Simulation summary

La₂OCl (R3̄m, rhombohedral) by LDA (VWN) -> D(E) averaged from about 0.2 eV below to about 0.2 eV above E_F 0.709 states/eV per atom, mean magnitude of the group velocity on the Fermi surface 3.928 10⁵ m/s
YHfPt2 (P4/mmm) by WC (remark: doubtful) -> D(E) averaged from about 0.2 eV below to about 0.2 eV above E_F 0.746 states/eV per atom